Calculated properties

Crystal	Space group	System	Theory	Result
zinc-blende BeSe	F-43m, no. 216	-0.75% [111] uniaxial strain	GGA-PBEsol	lowest optical phonon at the zone centre (negative if imaginary) 510.4 cm⁻¹; mean lattice thermal conductivity at 300 K 112.0 W/(m K); lattice thermal conductivity across the c axis at 300 K 111.2 W/(m K); lattice thermal conductivity along the c axis at 300 K 113.6 W/(m K); mean lattice thermal conductivity at 300 K with a single isotope of each element 273.7 W/(m K)
antifluorite K2S	-	-	GGA-PBEsol	lowest optical phonon at the zone centre (negative if imaginary) 128.5 cm⁻¹; mean lattice thermal conductivity at 300 K 3.864 W/(m K); mean lattice thermal conductivity at 300 K with a single isotope of each element 3.892 W/(m K)
SrCd4	I4/mmm, no. 139	-	MACE-MPA-0 (machine-learned potential)	lowest optical phonon at the zone centre (negative if imaginary) 47.90 cm⁻¹
WC-type NbN	-	-	r²SCAN	lowest optical phonon at the zone centre (negative if imaginary) 520.0 cm⁻¹
Cu2RhPt	P4mm, no. 99	-	PET-MAD-S 1.6 (machine-learned potential)	lowest optical phonon at the zone centre (negative if imaginary) 103.8 cm⁻¹
KNa2CuO2	I4mm, no. 107	-	GGA-PBEsol	lowest optical phonon at the zone centre (negative if imaginary) 92.73 cm⁻¹
half-Heusler LiZnP	-	-	r²SCAN	lowest optical phonon at the zone centre (negative if imaginary) 230.3 cm⁻¹
YSc2AlN4	Cmmm, no. 65	-	PET-OMAD-S+D3(BJ) (machine-learned potential)	lowest optical phonon at the zone centre (negative if imaginary) 133.7 cm⁻¹
CuAl3	Pm-3m, no. 221	-	DFT-LDA	lowest optical phonon at the zone centre (negative if imaginary) 109.2 cm⁻¹
TaRuSb	F-43m, no. 216	-	DFT-LDA	lowest optical phonon at the zone centre (negative if imaginary) 165.4 cm⁻¹
TiTaNb2	P4mm	-	AM05	lowest optical phonon at the zone centre (negative if imaginary) 96.62 cm⁻¹
A15 V3Sn	Pm-3n, no. 223	-	GGA-PBEsol	lowest optical phonon at the zone centre (negative if imaginary) 92.13 cm⁻¹